When NaYSiO4 (space group Pnma) is calculated with DFT (r2SCAN), the static dielectric constant is 7.8.
We ran DFT (r2SCAN) on triclinic SrY2Si3O10 (space group P-1, #2) and found that its static dielectric constant is 9.8.
We ran DFT (r2SCAN) on monoclinic Na2SeO3 (space group P2_1/c, #14) and found that its static dielectric constant is 6.4.
When quartz-type GaPO4 is calculated with DFT (r2SCAN), the static dielectric constant is 5.6. In the lab, it shows a static permittivity of 6.6 (alpha-quartz type, single crystal, along c, 298 K, unclamped, at 1 kHz).
When orthorhombic Ca3In2P4 (space group Pnnm, #58) is calculated with DFT (r2SCAN), the static dielectric constant is 19.4.
When rhombohedral BSiAsN4 (space group R3, #146) is calculated with DFT-PBEsol, the static dielectric constant is 8.4.
We ran DFT (r2SCAN) on cubic AlF3 (space group Im-3, #204) and found that its static dielectric constant is 4.7. In the lab, AlF3 (R-3c) shows a static permittivity of 6.
When Y3ScO6 (space group R-3) is calculated with DFT (r2SCAN), the static dielectric constant is 13.1.
We ran RPBE on olivine LiFePO4 and found that its static dielectric constant is 11.4.
We ran r²SCAN+U and HSE06 on orthorhombic Mn2O(PO4) (space group Pnma, #62) and found that its static dielectric constant is 9.7.
We ran DFT (r2SCAN) on monoclinic SrBiO(BO3) (space group P2_1/c, #14) and found that its static dielectric constant is 15.5.
When CdAl4As4S (space group R3m) (-1% biaxial strain in the (10-10) plane) is calculated with DFT-PBEsol, the static dielectric constant is 11.2.